Formula & Symmetry & System & Method & Remark & Result \\
\hline
SrZnAs2O7 & P2_1/c, #14 & - & r2SCAN shifted to the HSE06 gap & - & refractive index nb at 589 nm 1.74; index of refraction at 589 nm for light polarized perpendicular to the ab-plane 1.75; refractive index along the a axis at 589 nm 1.77 \\
CaOs2O6 & P-31m & - & DFT-r2SCAN & - & modulus of the Os atomic spin moment with SO coupling 1.15 μB \\
Rh2HfGa & I4/mmm, #139 & - & DFT-r2SCAN & - & plasma frequency 4.97 eV; rms band velocity at the Fermi level 7.77 ×10⁵ m/s; resistivity–mean free path product (ρλ) 15.6 ×10⁻¹⁶ Ω m²; lowest free-carrier plasma energy 1.94 eV; largest intraband plasma frequency 8.15 eV; resistivity scaling figure of merit ρλ for the best axis 5.89 ×10⁻¹⁶ Ω m² \\
PdIn6Ga2O8 & Fm-3m & at 600 K & DFT-r2SCAN & - & phononic part of the thermal conductivity 5.5 W/(m·K); lattice thermal conductivity without isotope scattering 5.5 W/(m·K); lattice thermal conductivity of a polycrystal with 100 nm grains 3.4 W/(m·K); lattice heat diffusivity 2.0 mm²/s; isochoric heat capacity Cv 2.67 MJ/(m³ K); heat-capacity-weighted anharmonic linewidth (% of frequency) 4.7 \\
ordered Ba0.5Sr0.5S & P6_3/mmc, #194 & - & r2SCAN+rVV10 & - & ab-plane hole mass 1.4 m₀; hole effective mass along the c axis 0.32 m₀ \\
C10H16ClN & P21 & - & r2SCAN+rVV10 & - & band gap pressure coefficient -133 meV/GPa; calculated V(dE_g/dV) 1.33 eV; calculated dE_g^dir/d ln V 1.33 eV; bulk modulus under hydrostatic loading 10.0 GPa \\
PtSiSb & P21/c & - & DFT-r2SCAN & without LO-TO splitting & highest optical phonon frequency at Γ 432 cm⁻¹ \\
chalcopyrite silver aluminium telluride & - & - & r2SCAN+rVV10 and r2SCAN & - & stiffness coefficient c11 66.0 GPa; stiffness coefficient c12 41.8 GPa; stiffness coefficient c13 43.6 GPa; stiffness coefficient c33 61.2 GPa; stiffness coefficient c44 23.1 GPa; stiffness coefficient c66 23.4 GPa \\
LaPdIrGe2 & I-4m2, #119 & on the lattice of LaCoIrGe2 & DFT-PBEsol & - & electron-phonon resistivity at 300 K 44.6 μΩ cm \\
Ac3I2O10 & I4/mmm, #139 & - & DFT-r2SCAN & - & occupation n_2p per O atom 4.8; band center ε_2p − EF of occupied O states -3.49 eV \\
Sr2Pt3SnGe4 & P-4m2, #115 & - & DFT-r2SCAN & - & density of states at the Fermi level with spin-orbit coupling 0.37 per eV per atom \\
Pd8Pt2Sn & C2/m & - & DFT-r2SCAN & - & cell volume per atom 15.3 A^3/atom \\